La₂LuO₆Y (space group P3m1) by SevenNet-0 (machine-learned potential) -> volume of the conventional unit cell 150.2 Å³, number of formula units Z 1
AlSe₃Tl (space group Cc) by r2SCAN+rVV10 -> volume of the conventional unit cell 551.6 Å³, number of atoms in the cell 20
C₁₄H₁₄B₂N₂NiO₈S₄ (space group P1̄) by r2SCAN+rVV10 -> volume of the conventional unit cell (Z = 1) 477.9 Å³
Hf₂Se₆Sn (space group P3̄1m) by r2SCAN+rVV10 -> volume of the conventional unit cell 233.4 Å³, number of atoms in the cell 9, volume per atom 25.94 Å³
CaNbO₆Sb (space group Cm) by optPBE-vdW -> volume of the conventional unit cell 256.5 Å³, number of formula units Z 2, volume per atom 14.25 Å³
Ca₂O₆ScTa (space group I4/m) by PBE -> volume of the conventional unit cell (20 atoms) 252.3 Å³
Cu₇Ti (space group P6̄m2) by EAM (force field) -> volume of the conventional unit cell (Z = 1) 101.7 Å³
Co₃GaMg₂ (space group R3̄m) by r2SCAN+rVV10 -> volume of the conventional unit cell (hexagonal axes) 248.3 Å³, number of formula units Z 3
GeSi (space group R3̄m) by PET-OMAD-S (machine-learned potential) -> volume of the conventional unit cell (hexagonal axes, 12 atoms) 255.2 Å³, volume per atom 21.26 Å³
INi₄Y₄ (space group P3̄m1) by r2SCAN+rVV10 -> volume of the conventional unit cell (9 atoms) 205.4 Å³
BiCr₈F₄₈Mg₃ (space group P1) by r2SCAN+U+rVV10 -> volume of the conventional unit cell (60 atoms) 736.2 Å³, volume per atom 12.27 Å³
CuHfRbS₃ (space group Cmcm) by r2SCAN -> volume of the conventional unit cell (Z = 4) 538.6 Å³